DFT results

A neutral Ag vacancy in AgZnAsS3 (Cc) (Ag-rich) was studied in r²SCAN, where its unrelaxed formation energy equals 1.31 eV.
Within r²SCAN, a neutral Sn vacancy in Zr5CuSn3 (P63/mcm) (Sn-rich) is found to have a unrelaxed formation energy of 4.10 eV.
A Vac_{Zn}⁰ center in stannite copper zinc germanium selenide (Zn-rich) was studied in r²SCAN, where its unrelaxed formation energy equals 1.70 eV and its change of net moment equals 0.0 μB.
Within r²SCAN, a Vac_{O}⁰ center in Ca2ZrO4 (No. 55) (site 4g at 0.23 0.04 0, O-rich) is found to have a unrelaxed formation energy of 7.10 eV and a change of net moment of 0.0 μB.
A Vac_{Bi}⁰ center in La3BiO3 (No. 12) (Bi-rich) was studied in r²SCAN, where its unrelaxed formation energy equals 3.60 eV.
Within r²SCAN, a neutral Ga vacancy in SrPdGa3 (Cmcm) (site 4c at 0 0.66 0.25, Ga-rich) is found to have a unrelaxed formation energy of 1.72 eV and a change of net moment of 0.0 μB.
Within r²SCAN, a neutral Ta vacancy in BiTaO4 (Pnna) (Ta-rich) is found to have a unrelaxed formation energy of 20.57 eV.
A Vac_{Se}⁰ center in Sc3SeS3 (No. 214) (Se-rich) was studied in r²SCAN, where its unrelaxed formation energy equals 4.32 eV and its change of net moment equals 0.0 μB.
Within r²SCAN, a Vac_{Ni}⁰ center in Zr4Ni2N (No. 227) (Ni-rich) is found to have a unrelaxed formation energy of 2.25 eV.
Within r²SCAN, a Vac_{Ga}⁰ center in MgPdGa (No. 189) (Ga-rich) is found to have a unrelaxed formation energy of 1.53 eV and a change of net moment of 0.0 μB.
A Vac_{O}⁰ center in CaAs2O6 (No. 162) (O-rich) was studied in r²SCAN, where its unrelaxed formation energy equals 4.58 eV and its change of net moment equals 0.0 μB.
A Vac_{Ba}⁰ center in barium borophosphate (No. 152) (Ba-rich) was studied in r²SCAN, where its unrelaxed formation energy equals 12.20 eV.